Calculations on spinel HgAl2Se4 with r2SCAN yield a Fröhlich coupling constant α for electrons of 0.326, a polaron binding energy E_pol (electron) of 8.9 meV, a polaron mass for electrons of 0.072 m0 and a mean polar LO phonon energy of 27 meV.
With r2SCAN, we obtain for NaGeNbO5 (space group P2_1/c, no. 14) a Fröhlich coupling constant α for electrons of 3.27, a polaron binding energy E_pol (electron) of 259 meV, a polaron mass for electrons of 2.9 m0, a dimensionless Fröhlich hole–phonon coupling constant of 5.53 and a mean polar LO phonon energy of 76 meV.
With r²SCAN+rVV10 and r²SCAN, we obtain for cotunnite-type SnCl2 (space group Pnma, no. 62) a Fröhlich coupling constant α for electrons of 5.42, a polaron binding energy E_pol (electron) of 135 meV, a dimensionless Fröhlich hole–phonon coupling constant of 5.40, an Eb (hole polaron) of 138 meV and a mean polar LO phonon energy of 23 meV.
With r²SCAN+rVV10 and r²SCAN, we obtain for SrLaCuTe2Se (space group Cmcm, no. 63) a Fröhlich coupling constant α for electrons of 1.32, a polaron binding energy E_pol (electron) of 26 meV, a polaron mass for electrons of 0.80 m0, a dimensionless Fröhlich hole–phonon coupling constant of 1.32, an Eb (hole polaron) of 27 meV and a m* (hole polaron) of 0.80 m0.